First-principles data

Crystal; Space group; Functional; Effective mass of conduction electrons within the a–b plane [m0]; Electron effective mass along the c axis [m0]
KCaBiBr6; P-31c; r2SCAN+rVV10; 5.0; 18